FeAlCrO4 (P4122) | r²SCAN+U | cell volume V (Z = 4): 283.1 Å³
BInNP (P6̄m2) | PET-OMAD-S+D3(BJ) (machine-learned potential) | cell volume V (Z = 1): 64.24 Å³
Ag2MgSiO4 (I-42m) | PBEsol | cell volume V (Z = 2): 204.3 Å³
K4La7Cl25 (Pm) | HSEsol | cell volume V (Z = 1): 963.7 Å³